DFT results

Task: estimate the DFT (r2SCAN) result for monoclinic PbNa2GeSe4 (Cm).
Answer: conventional cell volume (16 atoms) 408.8 Å³

Task: estimate the DFT (PBE) result for tetragonal platinum(II) sulfide.
Answer: unit-cell volume (Z = 2) 76.62 Å³

Q: What does DFT (r2SCAN) give for tetragonal Mg2SeS (P-4m2)?
A: The volume of the conventional unit cell is 97.72 Å³ and the number of formula units Z is 1.

Task: estimate the DFT (PBEsol) result for LT-PtTiGe.
Answer: cell volume 207.3 Å³ and number of formula units Z 4